First-principles data

We ran HSE on Ce₃O₇Zr (space group Cmcm) and found that its theoretical electronic band gap is 0.42 eV.
We ran DD-r2SCANH on open-framework silicon (Si24) (space group Cmcm) (ε_[010] = +0.8%, uniaxial) and found that its theoretical electronic band gap is 1.12 eV. Experimentally, unstrained Si (open-framework Si24, Cmcm) has a band gap of 1.3 eV (quasidirect).
We ran GGA-PBEsol on CaCu₄In (space group F4̄3m) (ε_[001] = +1.5%, uniaxial) and found that its theoretical electronic band gap is 0.00 eV.
We ran LAK on TaNbC (space group Pmc21) and found that its theoretical electronic band gap is 0.00 eV.
We ran HSE on indium niobate (InNbO₄) (space group Cmcm) and found that its theoretical electronic band gap is 4.91 eV.
When AlMoO₂ (space group R3̄m) (under 16 GPa) is calculated with mBEEF, the theoretical electronic band gap is 0.00 eV.
We ran r²SCAN on Cu₂Li₂O₆Te (space group C2/m) and found that its theoretical electronic band gap is 1.61 eV.
When Cl₃CuSn (space group Pm) is calculated with DD-r2SCANH, the theoretical electronic band gap is 3.95 eV.
We ran r²SCAN on OS₃Si₂ (space group P3̄1m) and found that its theoretical electronic band gap is 4.08 eV.
We ran optB88-vdW on Al₃CuPtRh (space group Pmm2) and found that its theoretical electronic band gap is 0.00 eV.
We ran HSE on C₅H₆N₃NaO₇ (space group P2₁/m) and found that its theoretical electronic band gap is 3.28 eV.
We ran r²SCAN on ScMg2Ag (space group F-43m) and found that its theoretical electronic band gap is 0.00 eV.
When Ga₃In₂ (space group R3̄m) is calculated with BLYP, the theoretical electronic band gap is 0.00 eV.
We ran HSE on As₂BaHfO₈ (space group P3̄m1) and found that its theoretical electronic band gap is 5.78 eV.
When alpha-GaBr2 (space group Pnna) is calculated with HSEsol, the theoretical electronic band gap is 3.92 eV.
When a (112̄0) slab of Al₂As₂InN (ca. 8 Å thick, in the ordered crystal's own setting) is calculated with HISS (remark: doubtful: the k-points may have missed a band edge, or a crossing of bands), the theoretical electronic band gap is 2.01 eV.